Within r²SCAN, lutetium tetraboride in P4/mbm, #127 is found to have a unit cell volume (20 atoms) of 195.0 Å³. ordered Mg0.1Cd0.1Zn0.8Se in P3m1, #156 was studied in PET-OMAD-S (machine-learned potential), where its unit cell volume (20 atoms) equals 465.7 Å³. Heusler TaNi2Ga was studied in PET-OMat-S (machine-learned potential), where its unit cell volume (Z = 4) equals 213.4 Å³. discandium carbide in P-3m1, #164 was studied in r²SCAN, where its unit cell volume equals 54.15 Å³, its number of atoms in the cell equals 3 and its volume per atom equals 18.05 Å³. Within PET-OMat-S (machine-learned potential), rock-salt lanthanum arsenide in Fm-3m, #225 is found to have a unit cell volume of 237.8 Å³ and a number of atoms in the cell of 8. NaIn2Ga in P4/mmm, #123 was studied in r2SCAN+rVV10, where its unit cell volume equals 89.96 Å³ and its number of atoms in the cell equals 4. Within r2SCAN+rVV10, LiZr2RhIrCuSn2 in P-4m2, #115 is found to have a unit cell volume of 133.1 Å³ and a number of formula units Z of 1. PtNiSi2 in Pmn21 was studied in DFT-LDA, where its unit cell volume equals 105.8 Å³ and its number of formula units Z equals 2. Ba2SrCdGe4Si in Cm, #8 was studied in PET-MAD-S 1.6 (machine-learned potential), where its unit cell volume (Z = 2) equals 478.3 Å³ and its volume per atom equals 26.57 Å³. Pt5Hf4SnS20 in C2/m, #12 was studied in r2SCAN+rVV10, where its unit cell volume (Z = 2) equals 1274 Å³. Within r²SCAN, CuCrTiSe4 in Imma, #74 is found to have a unit cell volume of 573.7 Å³ and a number of atoms in the cell of 28. BeSbHBO4(OH) in P1, #1 was studied in r2SCAN+rVV10, where its unit cell volume (Z = 1) equals 88.50 Å³ and its volume per atom equals 8.850 Å³. Within r2SCAN+rVV10, La2ZnSb in Amm2, #38 is found to have a unit cell volume of 235.7 Å³ and a number of atoms in the cell of 8. Within WC, Ti2InAl in I-4m2 is found to have a unit cell volume of 138.9 Å³ and a number of atoms in the cell of 8. Within PET-OMat-S (machine-learned potential), KMgSbBr5Cl in P1, #1 is found to have a unit cell volume of 319.8 Å³ and a number of atoms in the cell of 9. Within r2SCAN+U, NiTiO3 in P1 is found to have a unit cell volume (Z = 8) of 405.2 Å³. RhNbO4 in P-1, #2 was studied in r²SCAN, where its unit cell volume equals 201.2 Å³ and its number of formula units Z equals 3. Within r²SCAN, Ag3GeSe2S2 in C2, #5 is found to have a unit cell volume (16 atoms) of 382.9 Å³. ZrSi7C8 in P3m1, #156 was studied in PET-MAD-S 1.6 (machine-learned potential), where its unit cell volume equals 176.9 Å³ and its number of formula units Z equals 1. Li2SrCaCu2Si2S8 in P1, #1 was studied in r²SCAN, where its unit cell volume equals 327.2 Å³ and its number of formula units Z equals 1. Within GGA-PBEsol, Ru2CuAl6 in C2/c, #15 is found to have a unit cell volume (Z = 4) of 588.2 Å³ and a volume per atom of 16.34 Å³. PN2F5 in Immm was studied in rev-vdW-DF2 (remark: doubtful: two programs disagree under rev-vdW-DF2), where its unit cell volume (16 atoms) equals 232.1 Å³ and its volume per atom equals 14.51 Å³. Within HSE06+D3, ZnInAsTe in R3m is found to have a unit cell volume (hexagonal axes) of 329.6 Å³, a number of formula units Z of 3 and a volume per atom of 27.47 Å³. BaCoCuP2 in I-4m2 was studied in GGA-PBEsol, where its unit cell volume equals 179.0 Å³ and its number of atoms in the cell equals 10.